Simulation summary

MgLuNO (Pmma) | BEEF-vdW | lowest zone-center optical phonon frequency (negative if imaginary): 43.95 cm-1
InGa$_{2}$Al$_{2}$P$_{5}$ (I$\bar{4}$m2), (001) plane strained biaxially by -4.5%, remaining dimensions unchanged | GGA-PBEsol | lowest zone-center optical phonon frequency (negative if imaginary): 51.67 cm-1
Mn$_{5}$Fe (P$\bar{6}$2m), shear strain of +3.38% between the [11$\bar{2}$0] and [1$\bar{1}$00] directions | HSE06 hybrid DFT | lowest zone-center optical phonon frequency (negative if imaginary): -749.4 cm-1
cubic BaZrO3 (Pm-3m), +1.5% shear strain between [110] and [001] | r²SCAN+D3(BJ)-ATM | lowest zone-center optical phonon frequency (negative if imaginary): 101.0 cm-1 | average ε$_{∞}$: 4.485 | direction-averaged n(0): 2.118; vs experimental value: unstrained BaZrO3 (Pm-3m): electronic permittivity = 4
SnPb5S6 (P-31m) | r2SCAN meta-GGA | lowest zone-center optical phonon frequency (negative if imaginary): -111.7 cm-1
BaLa$_{2}$ZrO$_{6}$ (R3) | r2SCAN meta-GGA | lowest zone-center optical phonon frequency (negative if imaginary): 87.02 cm-1 | average ε$_{∞}$: 4.109 | direction-averaged n(0): 2.027 | birefringence Δn (n$_{e}$ − n$_{o}$): -0.067
LaNi$_{2}$In$_{2}$B (P4/mmm) | HSE06 hybrid DFT | lowest zone-center optical phonon frequency (negative if imaginary): -32.45 cm-1
GeSi$_{6}$C (R3m), at 10 GPa | SevenNet-0 (machine-learned potential) | lowest zone-center optical phonon frequency (negative if imaginary): 77.49 cm-1
Be$_{2}$MgCdSe$_{4}$ (I$\bar{4}$) | HISS | lowest zone-center optical phonon frequency (negative if imaginary): 81.74 cm-1
Tl$_{2}$H$_{2}$I$_{3}$Br (Fmm2), +1% biaxial strain parallel to (001) | GGA-PBEsol | lowest zone-center optical phonon frequency (negative if imaginary): 19.04 cm-1
SrRuNiO$_{6}$ (P312) | r2SCAN meta-GGA | lowest zone-center optical phonon frequency (negative if imaginary): -256.9 cm-1
AcSCl (F$\bar{4}$3m), -1% biaxial strain parallel to (111) | BEEF-vdW | lowest zone-center optical phonon frequency (negative if imaginary): 142.0 cm-1
Ga$_{3}$AlP$_{2}$As$_{2}$ (P3m1), under uniaxial strain of +2.4% in the [1$\bar{1}$00] direction | GGA-PBEsol | lowest zone-center optical phonon frequency (negative if imaginary): 48.84 cm-1
MnSiAl (P42/mmc) | HSE12s (remark: doubtful) | lowest zone-center optical phonon frequency (negative if imaginary): -132.6 cm-1
MnNiSi$_{4}$ (P4/mmm) | GGA-PBEsol | lowest zone-center optical phonon frequency (negative if imaginary): 91.41 cm-1
Eu4Pt (P2/m) | HSE06 hybrid DFT | lowest zone-center optical phonon frequency (negative if imaginary): 19.73 cm-1